With r2SCAN+rVV10, we obtain for F7 Hg2 Rb3 (Cmcm) a unit cell volume (48 atoms) of 916.3 Å³ and a volume per atom of 19.09 Å³.

With r2SCAN, we obtain for Hf3 In5 (Cmmm) a unit cell volume (Z = 2) of 347.0 Å³.

Calculations on HfP2O6F2 (P-3m1) with rev-vdW-DF2 yield a unit cell volume (Z = 1) of 150.0 Å³ and a volume per atom of 13.64 Å³.

Calculations on Rh2 Sn3 (P6₃/mmc) with PET-MAD-S 1.6 (machine-learned potential) yield a unit cell volume (10 atoms) of 204.2 Å³.

Calculations on Ac1 Eu1 Pd4 (F-43m) with r2SCAN yield a unit cell volume of 488.6 Å³ and a number of formula units Z of 4.

Calculations on Co2 Hf1 Si2 (I4/mmm) with BLYP yield a unit cell volume (10 atoms) of 138.9 Å³ and a volume per atom of 13.89 Å³.

With GFN1-xTB (tight binding), we obtain for Ni1 Si2 (I4/mmm) (remark: doubtful: it relaxed to a cell whose proportions differ from the given one's by over 8%) a unit cell volume (Z = 2) of 91.67 Å³ and a volume per atom of 15.28 Å³.

Calculations on ordered Sn₀.₅Si₀.₅As (I-42d) with r2SCAN yield a unit cell volume (16 atoms) of 389.4 Å³.

With r2SCAN+rVV10, we obtain for Au1 Ba1 Ga1 Se3 (Fdd2) a unit cell volume of 2681 Å³, a number of atoms in the cell of 96 and a volume per atom of 27.93 Å³.

Calculations on Ge1 Ni1 (Pmmn) with HSE06 yield a unit cell volume (4 atoms) of 51.41 Å³.

Calculations on Au1 Cl6 H1 Rb2 (I4/mmm) with r2SCAN+rVV10 yield a unit cell volume (20 atoms) of 516.8 Å³.

Calculations on CaTl3 (Pm-3m) with r2SCAN yield a unit cell volume (Z = 1) of 112.2 Å³.

Calculations on CdV2O6 (Cmce) with r2SCAN+D4 yield a unit cell volume of 497.9 Å³ and a number of formula units Z of 4.

With r2SCAN+rVV10+SOC, we obtain for C₈H₈Cl₄ (P2₁/c) a unit cell volume of 471.8 Å³, a number of atoms in the cell of 40 and a volume per atom of 11.80 Å³.

Calculations on NbMo15 (Pm-3m) with PET-OMAD-S (machine-learned potential) yield a unit cell volume (Z = 1) of 247.2 Å³.

With r2SCAN, we obtain for SrSn(CO3)2 (R3m) a unit cell volume (hexagonal axes, 30 atoms) of 379.2 Å³.

With r2SCAN+SOC, we obtain for Ag1 Cd3 Ta6 (Amm2) a unit cell volume of 372.8 Å³ and a number of atoms in the cell of 20.

Calculations on Al3 Ru2 Ta1 (P4mm) with r2SCAN yield a unit cell volume (Z = 1) of 86.33 Å³.

Calculations on Hf6 N9 Sc1 (P-31m) with r2SCAN yield a unit cell volume of 210.6 Å³, a number of atoms in the cell of 16 and a volume per atom of 13.16 Å³.

With PBEsol, we obtain for Fe4 Ge1 Si3 (Im-3m) a unit cell volume of 169.0 Å³ and a number of formula units Z of 2.

Calculations on Mg1 S3 Te1 Zn3 (Amm2) with LDA yield a unit cell volume of 347.8 Å³, a number of formula units Z of 2 and a volume per atom of 21.74 Å³.

With PBEsol, we obtain for C1 Hf2 Si1 (Pmn2₁) a unit cell volume (Z = 2) of 123.4 Å³.

With r2SCAN+U+rVV10, we obtain for Fe1 O6 Se2 Sn1 (P1) a unit cell volume of 371.0 Å³ and a number of formula units Z of 2.

With r2SCAN, we obtain for Ca2Cu2Ga (Immm) a unit cell volume of 204.5 Å³ and a number of atoms in the cell of 10.